First-principles data

crystal & symmetry & case & experiment & method & remark & result \\
\hline
LaCoTcO6 & P312 & - & - & r2SCAN+U & - & conduction-band effective mass parallel to the ab plane 12 m₀; electron mass parallel to the c-axis 5.3 m₀ \\
Fr$_{2}$TlScCl$_{6}$ & Fm$\bar{3}$m & - & - & r2SCAN+rVV10 & - & V/N 33.1 A^3/atom \\
ZrIrPtZn & I$\bar{4}$m2 & - & - & r²SCAN & - & principal component of the electric field gradient at the zirconium site -2.52 ×10²¹ V/m²; EFG asymmetry parameter η at the Zr site 0.00; magnitude of the Zr quadrupole coupling constant 10.7 MHz; frequency of the uppermost Zr NQR line 3.22 MHz; principal component of the electric field gradient at the zinc site -0.82 ×10²¹ V/m²; EFG asymmetry parameter η at the Zn site 0.00 \\
BaGa4 & I4/mmm & - & - & r²SCAN & - & first-neighbor distance r(Ga–Ga) 2.61 Å; first-neighbor distance r(Ba–Ga) 3.49 Å \\
AuCuIn$_{2}$Sn$_{4}$ & P3m1 & - & - & GGA-PBEsol & - & heat of formation -0.03 eV per atom \\
Rh4CuAl3 & R-3m & - & - & r²SCAN & - & B$_{0}$ 214 GPa \\
zincblende zinc(II) sulfide & - & calculated at 600 K & - & r²SCAN & - & κ$_{lat}$ 15 W m-1 K-1; lattice thermal conductivity without isotope scattering 16 W m-1 K-1; lattice contribution to the thermal conductivity with 100 nm grains 7.0 W m-1 K-1; phonon thermal diffusivity 7.2 mm²/s; isochoric heat capacity Cv 2.06 MJ/(m³ K); heat-capacity-weighted anharmonic linewidth (% of frequency) 4.0 \\
BaPd3Sb2 & C2/m & - & - & r²SCAN & - & unscreened free-carrier plasma energy ħω_p 3.37 eV; minimum Drude plasma frequency over polarization directions 2.03 eV; lowest volume plasmon energy E$_{p}$ 12.16 eV; localized surface plasmon resonance quality factor −ε$_{1}$/ε$_{2}$ at 633 nm 0.18; solar absorptance of an opaque sample 46 %; daylight transmission at 10 nm thickness 42 % \\
CrAlF6 & Fm-3m & - & - & r2SCAN+rVV10 & - & largest local magnetic moment (spin contribution) 2.535 μB \\
Ti4RuAu & P4/mmm & - & - & r²SCAN & - & heat of formation -0.48 eV per atom \\
Ba$_{4}$RhAu & C2/c & - & - & r2SCAN+rVV10 & - & exfoliation energy (E$_{exf}$) 34.6 meV/Å²; E$_{exfoliation}$ 169 meV per atom; monolayer density of states at the Fermi level 0.48 per eV per atom; monolayer WF 2.38 eV; layer thickness between outermost atomic planes 6.77 Å \\
alpha-AlF3 & R-3c & interstitial W & - & DD-RSH-CAM & further charges may be stable & ZPL energy for electron capture by the +3 charge state 8.22 eV; Franck–Condon relaxation energy on electron trapping by the +3 charge state 2.94 eV; ⟨ħω⟩ (e⁻ capture, initial q = +3) 50 meV; lower bound on the Huang–Rhys factor S for electron capture in charge state +3 59.1; classical electron capture barrier ΔE$_{b}$ (initial charge +3) 2.38 eV; vertical emission energy for radiative electron capture by the +3 state 5.29 eV \\
P63/mmc La(0001) on P31c Si3N4(10-10) & - & - & - & r2SCAN+rVV10 & this method failed a lab check: work of separation & interfacial work of separation 3.27 J/m² \\
Sc3ZrO & P4/mmm & - & - & r²SCAN & - & imaginary dielectric function ε$_{2}$ (interband only) at 0.5 eV 42; imaginary dielectric function ε$_{2}$ (interband only) at 0.75 eV 30; imaginary dielectric function ε$_{2}$ (interband only) at 1 eV 27; imaginary dielectric function ε$_{2}$ (interband only) at 1.25 eV 28; imaginary dielectric function ε$_{2}$ (interband only) at 1.5 eV 19; imaginary dielectric function ε$_{2}$ (interband only) at 2 eV 14 \\
(410)-oriented SrZnSb$_{2}$ surface & Pnma & terminated by ZnSb over Sr & - & r2SCAN+rVV10 & - & specific surface energy 0.54 J/m² \\
Ba$_{4}$BiInO$_{8}$ & Cmmm & - & - & r²SCAN & - & n(In 5s) per atom summed over filled states 0.6; barycentre of the filled part of the In 5s band referenced to the valence band edge E$_{v}$ -5.20 eV; n(In 5p) per atom summed over filled states 0.7; barycentre of the filled part of the In 5p band referenced to the valence band edge E$_{v}$ -2.98 eV; n(O 2p) per atom summed over filled states 5.2; barycentre of the filled part of the O 2p band referenced to the valence band edge E$_{v}$ -1.48 eV \\
Pb$_{3}$VBr$_{8}$ & R$\bar{3}$m & - & - & r2SCAN+U+rVV10 & - & V-site μ$_{spin}$ magnitude (incl. SOC) 2.62 μB \\
BaGd2PdO5 & P4/mbm & at 600 K & - & r²SCAN & - & κ$_{lat}$ 1.8 W m-1 K-1; lattice thermal conductivity without isotope scattering 1.8 W m-1 K-1; lattice contribution to the thermal conductivity with 100 nm grains 1.6 W m-1 K-1; phonon thermal diffusivity 0.65 mm²/s; isochoric heat capacity Cv 2.76 MJ/(m³ K); heat-capacity-weighted anharmonic linewidth (% of frequency) 6.8 \\
dicalcium manganate (Ca$_{2}$MnO$_{4}$) & I4/mmm & - & ordered moment = 2 μB (tetragonal, for Mn, 4.2 K) & r2SCAN+U & - & largest sphere-integrated spin magnetisation 2.47 μB \\
Na2Nb3Cl9 & C2/m & - & - & r²SCAN & - & n(Nb 4d) per atom summed over filled states 3.8; barycentre of the filled part of the Nb 4d band referenced to the valence band edge E$_{v}$ -3.14 eV; n(Cl 3p) per atom summed over filled states 5.4; barycentre of the filled part of the Cl 3p band referenced to the valence band edge E$_{v}$ -4.34 eV \\
Cu$_{2}$GeSeS$_{2}$ & Imm2 & - & - & r²SCAN & - & imaginary dielectric function ε$_{2}$ (interband only) at 0.5 eV 3.9; imaginary dielectric function ε$_{2}$ (interband only) at 0.75 eV 3.9; imaginary dielectric function ε$_{2}$ (interband only) at 1 eV 5.0; imaginary dielectric function ε$_{2}$ (interband only) at 1.25 eV 5.1; imaginary dielectric function ε$_{2}$ (interband only) at 1.5 eV 5.2; imaginary dielectric function ε$_{2}$ (interband only) at 2 eV 6.4 \\
HfZrPt$_{2}$GaBi & I$\bar{4}$ & - & - & HSE & - & V/N 21.1 A^3/atom \\
Ti$_{6}$CTe & R$\bar{3}$m & - & - & r²SCAN & - & principal component of the electric field gradient at the titanium site -5.99 ×10²¹ V/m²; EFG asymmetry parameter η at the Ti site 0.89; magnitude of the Ti quadrupole coupling constant 35.8 MHz; frequency of the uppermost Ti NQR line 7.01 MHz; principal component of the electric field gradient at the carbon site 0.90 ×10²¹ V/m²; EFG asymmetry parameter η at the C site 0.00 \\
Ba$_{2}$SnSbAs & P2$_{1}$/m & electrons in the conduction band & - & r2SCAN + SOC & The undoped crystal's own electrons and holes change the coefficient by 10 μV/K or more up to 10¹⁸ per cm³ at 300 K, up to 10¹⁹ at 600 K and up to 10¹⁹ at 900 K, and the second set's often at heavier doping and lower temperature too. Those values hang on the gap, and on giving electrons and holes the same relaxation time. r2SCAN usually makes a gap too narrow. HSE06 gives these bands a gap of 0.28 eV & S (300 K, doping 1e+18 cm⁻³) -186 uV/K; S (300 K, doping 1e+19 cm⁻³) -160 uV/K; S (300 K, doping 1e+20 cm⁻³) -51 uV/K \\